{"formula": "lutetium pyrosilicate", "sg": "P43212", "case": "neutral Lu vacancy, under lutetium-rich conditions", "xc": "r²SCAN", "unrelaxed formation energy [eV]": 16.56, "change of net moment [μB]": 1}
{"formula": "AgPS3", "sg": "C2/m", "case": "neutral Ag vacancy, under silver-rich conditions", "xc": "r²SCAN", "unrelaxed formation energy [eV]": 1.10}
{"formula": "fcc aluminum", "case": "neutral vacancy, under aluminum-rich conditions", "xc": "r²SCAN", "unrelaxed formation energy [eV]": 0.79}
{"formula": "Pd8Al21", "sg": "I41/a", "case": "neutral Al vacancy, site 16f at 0.07 0.16 0.35, Al-rich", "xc": "r²SCAN", "unrelaxed formation energy [eV]": 0.63, "change of net moment [μB]": 0.0}
{"formula": "AgCd2AlSe4", "sg": "I-42m", "case": "neutral Se vacancy, under selenium-rich conditions", "xc": "r2SCAN+rVV10", "unrelaxed formation energy [eV]": 4.15, "change of net moment [μB]": 0.0}
{"formula": "Nb2O5", "sg": "P212121", "case": "neutral Nb vacancy, site 4a at 0.08 0.05 0.24, Nb-rich", "xc": "r²SCAN", "unrelaxed formation energy [eV]": 18.61, "change of net moment [μB]": 1}
{"formula": "TmNiC2", "sg": "Amm2", "case": "neutral C vacancy, C-rich", "xc": "r²SCAN", "unrelaxed formation energy [eV]": 2.17, "change of net moment without 4f moments [μB]": 0.0}
{"formula": "Pr3Au3Bi4", "sg": "I-43d", "case": "neutral Bi vacancy, under bismuth-rich conditions", "xc": "r2SCAN+rVV10", "remark": "ends as Au on Bi's site beside a vacancy of Au", "unrelaxed formation energy [eV]": 2.75}
{"formula": "Mg2CrTaN4", "sg": "P2/m", "case": "neutral Mg vacancy, Wyckoff 1e, x = 0.5, y = 0.5, z = 0, magnesium-rich growth conditions", "xc": "r²SCAN", "unrelaxed formation energy [eV]": 5.38, "change of net moment [μB]": 0.1}
{"formula": "CdIn4As4Se", "sg": "R3m", "case": "neutral Cd vacancy, under cadmium-rich conditions", "xc": "r2SCAN+rVV10", "unrelaxed formation energy [eV]": 2.96, "change of net moment [μB]": 0.0}
{"formula": "hexagonal nickel selenide", "sg": "P63/mmc", "case": "neutral Se vacancy, under selenium-rich conditions", "xc": "r²SCAN", "unrelaxed formation energy [eV]": 2.39, "change of net moment [μB]": 0.0}
{"formula": "Sc2SeS2", "sg": "Immm", "case": "neutral Sc vacancy, Sc-rich", "xc": "r²SCAN", "unrelaxed formation energy [eV]": 9.11, "change of net moment [μB]": 1}
{"formula": "MgCd2Se2S", "sg": "Cmc21", "case": "neutral S vacancy, S-rich", "xc": "r2SCAN+rVV10", "unrelaxed formation energy [eV]": 4.28, "change of net moment [μB]": 0.0}
{"formula": "Mg2B2O5", "sg": "P-1", "case": "neutral B vacancy, site 2i at 0.16 0.12 0.83, B-rich", "xc": "r²SCAN", "unrelaxed formation energy [eV]": 11.37, "change of net moment [μB]": 1}
{"formula": "Be5Te3Se2", "sg": "I-4m2", "case": "neutral Be vacancy, Wyckoff 4e, x = 0, y = 0, z = 0.2, beryllium-rich growth conditions", "xc": "r²SCAN", "unrelaxed formation energy [eV]": 2.49}
{"formula": "isoferroplatinum (FePt3)", "case": "neutral Fe vacancy, under iron-rich conditions", "xc": "r²SCAN", "unrelaxed formation energy [eV]": 1.71, "change of net moment [μB]": 5}